DFT results

| Crystal | Space group | System | Theory | Remark | Result | lab value |
|---|---|---|---|---|---|---|
| Au3NbTe4 | P-43m | I on Te's site, in the growth that favours it most | r2SCAN+rVV10 with HSE06 band edges | - | E_f(q = +1, E_F = E_VBM) 1.21 eV; E_f(q = 0, E_F = E_VBM) 2.10 eV; E_f(q = -1, E_F = E_VBM) 3.23 eV; E_f(q = -3, E_F = E_VBM) 6.55 eV | - |
| Ti4MnN5 | I4/mmm | - | DFT (r2SCAN) | - | G-modulus 182 GPa; Young's modulus E 446 GPa; Poisson's ratio ν 0.22; ρ_calc 5.55 g/cm³; bulk modulus (K) 268 GPa; universal anisotropic index 0.05 | - |
| C13H8F2O | C2/c | - | r2SCAN+rVV10 | - | DOS effective mass m_d* of the conduction band 6.7 mₑ; effective density of states in the conduction band at room temperature 4.3e+20 cm^-3; energy offset of the second conduction band from the first 0.18 eV; effective mass of holes 37 mₑ; DOS effective mass m*_DOS (holes) 12 mₑ; effective density of states in the valence band at room temperature 1e+21 cm^-3 | - |
| Ni2YMgP2 | P-3m1 | - | SevenNet-l3i5 (machine-learned potential) | - | elastic stiffness c44 35.61 GPa; ν_H 0.323; polycrystalline longitudinal sound velocity 5.564 km/s; polycrystalline shear wave velocity 2.846 km/s; elastic-constant Debye temperature T_D 377.3 K | - |
| Sb2S3 | R-3c | under 1.5 GPa | DFT (r2SCAN) | - | onset of the high-absorption region (α ≥ 10/μm) 1.852 eV; reflectivity at 589 nm 41.21 %; index of refraction at 589 nm 4.429; 589 nm extinction coefficient 0.812; index of refraction at 193 nm 1.104; 193 nm extinction coefficient 1.851 | Sb2S3 (amorphous) at ambient pressure: refractive index = 3.148 (at 633 nm, ellipsometry) |
| Sc4Y2Ge3O2 | I4/mmm | - | r2SCAN+D3(BJ)-ATM | doubtful: it includes the strain energy of another functional's geometry | ΔH_f -1.88 eV atom⁻¹ | - |
| Au2Cu6Mn | C2/m | - | DFT (r2SCAN) | - | max. atomic-sphere spin moment m_s 4.04 μB | - |
| melilite-type Be2Er2GeO7 | - | - | DFT (r2SCAN) | - | stiffness matrix element C11 300 GPa; stiffness matrix element C12 133 GPa; stiffness matrix element C13 93.0 GPa; stiffness matrix element C33 305 GPa; stiffness matrix element C44 77.7 GPa; stiffness matrix element C66 108 GPa | - |
| barylite-1O (Be2BaSi2O7) | - | antisite Si on the Be sublattice (Si_Be), optimal growth conditions for forming the defect | r2SCAN with HSE06 band edges | further charges may be stable | E_f(q = +2, E_F = E_VBM) -7.20 eV; E_f(q = +1, E_F = E_VBM) -1.51 eV; E_f(q = 0, E_F = E_VBM) 3.23 eV; E_f(q = -1, E_F = E_VBM) 9.92 eV; E_f(q = -2, E_F = E_VBM) 16.43 eV | - |
| amorphous In0.48Ga0.28Zn0.24O1.38 | - | - | r2SCAN+rVV10 | a learned potential made the glass; this method failed its lab check; its conductivities tend to be low | Allen-Feldman thermal conductivity at 600 K 0.881 W m⁻¹ K⁻¹ | - |
| SiO2(101) (I-42d)/α-GaF3(0001) heterointerface, fit 3 | - | - | r2SCAN+rVV10 with HSE06 band edges | - | valence band offset (film relative to the substrate) 1.61 eV; conduction band offset (film relative to the substrate) 1.68 eV | - |
| BiGa2La | P4/mmm | - | r2SCAN+rVV10 | - | 5d orbital population per La atom (occupied states) 2.4; centre of gravity of the occupied La 5d states with respect to the Fermi energy -2.68 eV; 4f orbital population per La atom (occupied states) 0.2; centre of gravity of the occupied La 4f states with respect to the Fermi energy -1.35 eV; 4s orbital population per Ga atom (occupied states) 1.4; centre of gravity of the occupied Ga 4s states with respect to the Fermi energy -5.48 eV | - |
| BaCuCrTe3 | Cmcm | - | r2SCAN+rVV10 | - | principal component of the electric field gradient at the barium site -0.68 ×10²¹ V/m²; η_Q(Ba) 0.18; Ba NQCC (absolute value) 3.90 MHz; highest pure quadrupole resonance frequency of barium 1.96 MHz; principal component of the electric field gradient at the copper site -0.50 ×10²¹ V/m²; η_Q(Cu) 0.65 | - |
| Ta0.75Y0.25B2 | P6/mmm | random mixed crystal | DFT (r2SCAN) | - | mean first-shell distance R for Ta–B pairs 2.48 angstrom; mean first-shell distance R for Y–B pairs 2.52 angstrom | - |
| PtRuBa2P | P4/nmm | - | r2SCAN+rVV10 | - | 5p orbital population per Ba atom (occupied states) 6.0; centre of gravity of the occupied Ba 5p states with respect to the Fermi energy -13.81 eV; 4d orbital population per Ru atom (occupied states) 7.6; centre of gravity of the occupied Ru 4d states with respect to the Fermi energy -2.86 eV; 5d orbital population per Pt atom (occupied states) 9.5; centre of gravity of the occupied Pt 5d states with respect to the Fermi energy -2.93 eV | - |
| Ni6SiAs | P4/mmm | - | DFT (r2SCAN) | - | L* value 85; CIELAB red-green coordinate a* -1; b* 8; chroma in the CIE L*a*b* colour space 8 | - |
| Zr2N2S | P63/mmc | at 600 K | DFT (r2SCAN) | - | phonon thermal conductivity (κ_ph) 8.9 W m⁻¹ K⁻¹; lattice thermal conductivity κ_pure of isotopically pure material 9.1 W m⁻¹ K⁻¹; lattice thermal conductivity at a grain size of 100 nm 6.6 W m⁻¹ K⁻¹; lattice thermal diffusivity α_L 3.4 mm²/s; C_V 2.65 MJ/(m³ K); heat-capacity-weighted anharmonic linewidth-to-frequency ratio in percent 1.9 | - |
| α-Ti3AlC2(0001) grown on t-ZrO2(001) | - | - | r2SCAN+rVV10 | - | minimum distance across the interface d_min 2.07 angstrom; interface dipole potential 1.03 eV | - |
| Ga5CuSe8 | P-42m | - | r2SCANh | - | computed smallest valence-to-conduction band separation at the same k-point 1.56 eV; computed band gap in the presence of spin-orbit coupling 1.43 eV; ρ_calc 5.20 g/cm³; decomposition energy (negative if stable) 3 meV/atom | - |
| VSi | P2_13 | - | DFT-PBEsol | - | density of electronic states g(E) within roughly 0.2 eV on either side of the Fermi level 0.502 states/eV per atom | - |
| NpPaTlO6 | Imma | - | DFT (r2SCAN) | - | principal component of the electric field gradient at the thallium site -19.6 ×10²¹ V/m²; η_Q(Tl) 0.23 | - |
| Ca2Al2O5 | Ima2 | - | DFT (r2SCAN) | - | ΔE_hull 0.0 meV/atom; cohesive energy of the solid 6.15 eV atom⁻¹; ρ_calc 3.50 g/cm³ | density = 3480 kg/m³ (orthorhombic, prepared at 2500 MPa, X-ray density) |
| Zn2Au8Sc | C2/m | - | DFT (r2SCAN) | - | ρλ product along the least favorable axis 22.0 ×10⁻¹⁶ Ω m² | - |
| OF2 | I41/amd | at 1 GPa | HSE06+D3 | - | computed minimum vertical band gap 6.018 eV | - |